Computed values

Formula; Symmetry; Case; Method; Computed smallest direct gap [eV]
monoclinic Mg3Zn2STe4; Cm; using the Cd3Zn2STe4 cell parameters; GW (G0W0@r2SCAN); 2.958
monoclinic C4H4FN3O; P2_1/c; at 6 gigapascals; r2SCAN+D3(BJ); 3.323